{"compound": "Zr2Ti4Ga3C3", "space_group": "C2/c", "method": "r2SCAN", "states at the Fermi level per eV per atom of its element (Zr 4d)": 0.68, "states at the Fermi level per eV per atom of its element (Ti 3d)": 0.60, "states at the Fermi level per eV per atom of its element (Ga 4s)": 0.035, "states at the Fermi level per eV per atom of its element (Ga 4p)": 0.17, "states at the Fermi level per eV per atom of its element (C 2p)": 0.050}
{"compound": "K2GeO2", "space_group": "No. 2", "method": "r2SCAN shifted to the HSE06 gap", "refractive index at long wavelengths": 1.81, "electronic permittivity": 3.26, "refractive index at 589 nm": 1.88, "birefringence at long wavelengths": 0.072, "birefringence at 589 nm": 0.091, "onset of direct absorption at 1 per μm [eV]": 3.33}
{"compound": "Ba3AlSb3", "space_group": "No. 64", "method": "r2SCAN+rVV10", "band centre from the valence band top (filled shells, Sb 5p) [eV]": -1.33}
{"compound": "MgTaRh2", "space_group": "No. 225", "method": "r2SCAN", "nearest neighbours (Mg–Rh) [Å]": 2.70, "nearest neighbours (Ta–Rh) [Å]": 2.70}
{"compound": "NiAs-type TiSb", "system": "(0001) facet, top layer half a layer of Ti, then Sb", "method": "r2SCAN", "surface energy [J/m2]": 1.61}
{"compound": "Ga5P2As2Sb", "space_group": "C2", "method": "GFN1-xTB (tight binding)", "bulk modulus [GPa]": 62}
{"compound": "KCdSb", "space_group": "P4/nmm", "system": "interstitial K", "method": "HSE06", "transition level above valence band (+1/0) [eV]": 0.36, "transition level below conduction band (+1/0) [eV]": 0.01}
{"compound": "V3Ru3Pt2", "space_group": "No. 47", "method": "r2SCAN + spin-orbit coupling", "magnetic anisotropy constant [MJ/m³]": 0.32, "magnetic anisotropy energy [meV per magnetic atom]": 0.074, "spin magnetisation [T]": 0.15}